{"compound": "Ba2Rh3", "space_group": "P-3m1, no. 164", "method": "r2SCAN+rVV10", "spontaneous magnetization [T]": 0.11, "spin polarization of the density of states at the Fermi level [%]": -59}
{"compound": "CrMnAl4", "space_group": "P4/mmm", "method": "r2SCAN", "spontaneous magnetization [T]": 0.058, "spin polarization of the density of states at the Fermi level [%]": 5}
{"compound": "Cs2MnFe(CN)6", "space_group": "Fm-3m, no. 225", "method": "r2SCAN", "spontaneous magnetization [T]": 0.20}
{"compound": "Na2CeSnSe4", "space_group": "P2/m", "method": "r2SCAN+rVV10", "spontaneous magnetization [T]": 0.043, "spin polarization of the density of states at the Fermi level [%]": 61}
{"compound": "C8H14CuN4O6", "space_group": "P21, no. 4", "method": "r2SCAN+rVV10", "spontaneous magnetization [T]": 0.042}
{"compound": "KPbVBr6", "space_group": "P-31c", "method": "r2SCAN+U+rVV10", "spontaneous magnetization [T]": 0.077}
{"compound": "Fe6CoGe", "space_group": "R-3m, no. 166", "method": "r2SCAN", "spontaneous magnetization [T]": 2.18, "spin polarization of the density of states at the Fermi level [%]": -37}
{"compound": "Cs2GaNpBr6", "space_group": "C2/m, no. 12", "method": "r2SCAN+rVV10", "spontaneous magnetization [T]": 0.12}
{"compound": "Ni6CuZn", "space_group": "P-6m2, no. 187", "method": "r2SCAN", "spontaneous magnetization [T]": 0.44, "spin polarization of the density of states at the Fermi level [%]": -48}